Calculated properties

| Compound | Space group | Case | Functional | S surface-atom displacement along the outward normal, referenced to the slab center [Å] |
|---|---|---|---|---|
| Na3AlS3 | P21/c | (001) surface, ending in S over Na | r2SCAN | -0.09 |